{"compound": "Ti5Te8", "space_group": "No. 146", "method": "DFT (PBEsol)", "density [g/cc]": 6.64, "energy above the convex hull of competing phases [meV/atom]": 23, "total density of states (TDOS) at EF [per eV per atom]": 0.80}
{"compound": "PdRhO2", "space_group": "R-3m", "method": "r2SCAN meta-GGA", "R at λ = 450 nm [%]": 35, "R at λ = 550 nm [%]": 34, "R at λ = 633 nm [%]": 38, "R at λ = 650 nm [%]": 38}
{"compound": "SrTbCuS3", "space_group": "Cmcm", "method": "r2SCAN meta-GGA", "hole effective mass along a [m_e]": 0.66, "hole effective mass along the c axis [m_e]": 1.3, "effective mass of holes in the b direction [m_e]": 2.4}
{"compound": "Sc2(CN2)3 (scandium carbodiimide)", "space_group": "No. 167", "system": "holes", "method": "HSE06 + spin-orbit coupling", "thermopower at 900 K for a doping level of 1e+18 cm⁻³ [uV/K]": 855, "thermopower at 900 K for a doping level of 1e+19 cm⁻³ [uV/K]": 657, "thermopower at 900 K for a doping level of 1e+20 cm⁻³ [uV/K]": 458, "thermopower at 900 K for a doping level of 1e+21 cm⁻³ [uV/K]": 259}
{"compound": "Sn3HfS4Se4", "space_group": "No. 156", "method": "r2SCAN meta-GGA", "remark": "doubtful", "mh* (harmonic average over directions) [m_e]": 0.568}
{"compound": "BaIn2P2", "space_group": "P21/m", "method": "r2SCAN+rVV10", "elastic constant C46 [GPa]": 1.7}
{"compound": "NbOI2Cl", "space_group": "No. 5", "method": "r2SCAN+rVV10", "energy above the ground-state hull [meV/atom]": 2, "atomisation energy per atom [eV atom⁻¹]": 4.23, "density [g/cc]": 4.56, "E_form (SOC) [eV atom⁻¹]": -1.460}
{"compound": "film of trigonal CdAs2O6(10-10) on rhombohedral Cs2O(0001)", "method": "r2SCAN+rVV10 with HSE06 band edges", "valence band step from Cs2O to CdAs2O6 [eV]": -4.04, "conduction band step from Cs2O to CdAs2O6 [eV]": -2.08}